{"compound": "ZrTa5Ru6", "space_group": "P2/m", "method": "r²SCAN", "mean atomic volume [Å3/atom]": 16}
{"compound": "Mg₅Pd₆Si", "space_group": "Cmmm", "method": "r²SCAN", "G [GPa]": 31.6, "E-modulus [GPa]": 86.6, "Poisson's ratio σ": 0.37, "density [g cm⁻³]": 7.13, "bulk modulus −V(∂P/∂V) [GPa]": 110, "universal anisotropy index A^U": 4.6}